{"formula": "AgAl3As2Te2", "sg": "P-4m2", "case": "point defect Te_Al, 2f (0.5, 0.5, 0.28), growth limit minimizing the defect's ΔHf", "xc": "r2SCAN+rVV10 with HSE06 band edges", "defect formation energy at the valence band maximum (q = +1) [eV]": 1.70, "defect formation energy at the valence band maximum (q = 0) [eV]": 2.08, "defect formation energy at the valence band maximum (q = -1) [eV]": 2.52, "defect formation energy at the valence band maximum (q = -2) [eV]": 3.81, "defect formation energy at the valence band maximum (q = -3) [eV]": 5.50}
{"formula": "Cu2InAlSe4", "sg": "I-4", "case": "point defect Cu_In, at the chemical potential limit most favorable to the defect", "xc": "r2SCAN with HSE06 band edges", "remark": "further charges may be stable", "defect formation energy at the valence band maximum (q = -1) [eV]": 0.97, "defect formation energy at the valence band maximum (q = -2) [eV]": 2.30}
{"formula": "Dy2ZnS4", "sg": "Pnma", "case": "point defect Dy_Zn, at the chemical potential limit most favorable to the defect", "xc": "r2SCAN with HSE06 band edges", "defect formation energy at the valence band maximum (q = +1) [eV]": -1.04}
{"formula": "Cs2Ni3S4", "sg": "P63/mmc", "case": "point defect Cl_S, 4e (0, 0, 0.15), under optimal growth conditions for forming this defect", "xc": "r2SCAN+rVV10 with HSE06 band edges", "remark": "further charges may be stable", "defect formation energy at the valence band maximum (q = +1) [eV]": 0.92, "defect formation energy at the valence band maximum (q = 0) [eV]": 1.98, "defect formation energy at the valence band maximum (q = -1) [eV]": 3.56}
{"formula": "CuInSeS", "sg": "Cc", "case": "Sn on In's site, in the growth that favours it most", "xc": "r2SCAN with HSE06 band edges", "remark": "further charges may be stable", "defect formation energy at the valence band maximum (q = +1) [eV]": -0.23}
{"formula": "BiCuO2", "sg": "P21/m", "case": "point defect Cu_Bi, at the chemical potential limit most favorable to the defect", "xc": "r2SCAN+rVV10 with HSE06 band edges", "remark": "further charges may be stable", "defect formation energy at the valence band maximum (q = -1) [eV]": 1.98, "defect formation energy at the valence band maximum (q = -2) [eV]": 3.71}
{"formula": "K2NiF4-type Ba2SnO4", "case": "point defect Cl_O, 4e (0, 0, 0.16), under optimal growth conditions for forming this defect", "xc": "r2SCAN with HSE06 band edges", "remark": "further charges may be stable", "defect formation energy at the valence band maximum (q = -1) [eV]": 7.73}
{"formula": "rhombohedral GeTe", "case": "point defect Ge_i, at the chemical potential limit most favorable to the defect", "xc": "r2SCAN+rVV10 with HSE06 band edges", "defect formation energy at the valence band maximum (q = +4) [eV]": 2.44, "defect formation energy at the valence band maximum (q = +3) [eV]": 2.41, "defect formation energy at the valence band maximum (q = +2) [eV]": 1.87, "defect formation energy at the valence band maximum (q = +1) [eV]": 2.15, "defect formation energy at the valence band maximum (q = 0) [eV]": 2.17, "defect formation energy at the valence band maximum (q = -1) [eV]": 2.64}
{"formula": "bridgmanite (MgSiO3)", "sg": "Pnma", "case": "Mg vacancy, in the growth that favours it most", "xc": "r2SCAN with HSE06 band edges", "remark": "further charges may be stable", "defect formation energy at the valence band maximum (q = +4) [eV]": 1.20, "defect formation energy at the valence band maximum (q = +3) [eV]": 0.73, "defect formation energy at the valence band maximum (q = +2) [eV]": 1.20, "defect formation energy at the valence band maximum (q = -1) [eV]": 4.64, "defect formation energy at the valence band maximum (q = -2) [eV]": 6.78}
{"formula": "chekhovichite (Bi2Te2O5(TeO3)2)", "case": "point defect Bi_i, at the chemical potential limit most favorable to the defect", "xc": "r2SCAN with HSE06 band edges", "remark": "further charges may be stable", "defect formation energy at the valence band maximum (q = +5) [eV]": -4.30, "defect formation energy at the valence band maximum (q = +4) [eV]": -3.45, "defect formation energy at the valence band maximum (q = +3) [eV]": -2.50, "defect formation energy at the valence band maximum (q = +2) [eV]": 0.20, "defect formation energy at the valence band maximum (q = 0) [eV]": 4.30}
{"formula": "orthopyroxene MgGeO3", "case": "point defect F_O, 8c site (0.03, 0.69, 0.49), most favorable growth conditions for this defect", "xc": "r2SCAN with HSE06 band edges", "defect formation energy at the valence band maximum (q = +1) [eV]": -2.36, "defect formation energy at the valence band maximum (q = -1) [eV]": 6.03}
{"formula": "Sr3AlSb3", "sg": "Cmce", "case": "point defect Li_Sr, 8f position, fractional coordinates 0, 0.19, 0.15, synthesis conditions most favouring the defect", "xc": "r2SCAN+rVV10 with HSE06 band edges", "defect formation energy at the valence band maximum (q = 0) [eV]": 1.29, "defect formation energy at the valence band maximum (q = -1) [eV]": 1.32}
{"formula": "CoSbS3", "sg": "Pnma", "case": "point defect F_S, 4c site (0.28, 0.25, 0.21), most favorable growth conditions for this defect", "xc": "r2SCAN with HSE06 band edges", "defect formation energy at the valence band maximum (q = +1) [eV]": 0.56, "defect formation energy at the valence band maximum (q = 0) [eV]": 1.16, "defect formation energy at the valence band maximum (q = -1) [eV]": 1.78}
{"formula": "LiTlNd2Mo4O16", "sg": "C2/c", "case": "Mo vacancy, site 8f at 0.01 0.25 0.65, in the growth that favours it most", "xc": "r2SCAN with HSE06 band edges", "defect formation energy at the valence band maximum (q = -6) [eV]": 18.22}
{"formula": "MgHg3S4", "sg": "P-43m", "case": "point defect V_Hg, at the chemical potential limit most favorable to the defect", "xc": "r2SCAN+rVV10 with HSE06 band edges", "remark": "further charges may be stable", "defect formation energy at the valence band maximum (q = +4) [eV]": 0.08, "defect formation energy at the valence band maximum (q = +3) [eV]": 0.47, "defect formation energy at the valence band maximum (q = +2) [eV]": 0.65, "defect formation energy at the valence band maximum (q = 0) [eV]": 1.90, "defect formation energy at the valence band maximum (q = -2) [eV]": 3.36}
{"formula": "SrB2O4", "sg": "Pbcn", "case": "point defect Cl_O, Wyckoff position 8d at (0.09, 0.24, 0.59), chemical potential limit that minimizes the defect formation energy", "xc": "r2SCAN with HSE06 band edges", "defect formation energy at the valence band maximum (q = 0) [eV]": 4.20, "defect formation energy at the valence band maximum (q = -1) [eV]": 8.37}
{"formula": "scheelite-type SrZnF4", "case": "point defect Zn_Sr, at the chemical potential limit most favorable to the defect", "xc": "r2SCAN with HSE06 band edges", "remark": "further charges may be stable", "defect formation energy at the valence band maximum (q = 0) [eV]": 1.13}
{"formula": "AgBi2InS5", "sg": "Cmc21", "case": "point defect In_Bi, 4a (0, 0.35, 0.28), allowed μi giving the lowest defect ΔHf", "xc": "r2SCAN with HSE06 band edges", "remark": "further charges may be stable", "defect formation energy at the valence band maximum (q = 0) [eV]": 1.10, "defect formation energy at the valence band maximum (q = -1) [eV]": 2.15, "defect formation energy at the valence band maximum (q = -2) [eV]": 3.28}
{"formula": "PbB4O7", "sg": "Pmn21", "case": "point defect V_B, 4b site (0.25, 0.82, 0.97), under growth conditions most favorable to the defect", "xc": "r2SCAN with HSE06 band edges", "remark": "further charges may be stable", "defect formation energy at the valence band maximum (q = -3) [eV]": 8.97}
{"formula": "Ba2BiInSe5", "sg": "Cmc21", "case": "point defect Bi_In, at the chemical potential limit most favorable to the defect", "xc": "r2SCAN+rVV10 with HSE06 band edges", "remark": "further charges may be stable", "defect formation energy at the valence band maximum (q = +2) [eV]": 0.24, "defect formation energy at the valence band maximum (q = 0) [eV]": 0.17}
{"formula": "Ag3NSeO3", "sg": "R3c", "case": "point defect H_i, Δμ from equilibrium with the host's decomposition products", "xc": "r2SCAN with HSE06 band edges", "remark": "further charges may be stable", "defect formation energy at the valence band maximum (q = +1) [eV]": 0.03, "defect formation energy at the valence band maximum (q = -1) [eV]": 4.41}
{"formula": "BaGa2Ge2O8", "sg": "P21/c", "case": "point defect Dy_Ba, at the chemical potential limit most favorable to the defect", "xc": "r2SCAN with HSE06 band edges", "remark": "further charges may be stable", "defect formation energy at the valence band maximum (q = +1) [eV]": -1.76}
{"formula": "CdZn2Te3", "sg": "Cc", "case": "point defect Cd_Zn, 4a (0.0, 0.25, 0.5), allowed μi giving the lowest defect ΔHf", "xc": "r2SCAN+rVV10 with HSE06 band edges", "defect formation energy at the valence band maximum (q = 0) [eV]": 0.05}
{"formula": "CuAu-ordered GaAlAs2", "sg": "P-4m2", "case": "point defect Mg_Al, at the chemical potential limit most favorable to the defect", "xc": "r2SCAN with HSE06 band edges", "defect formation energy at the valence band maximum (q = 0) [eV]": 1.25, "defect formation energy at the valence band maximum (q = -1) [eV]": 1.28}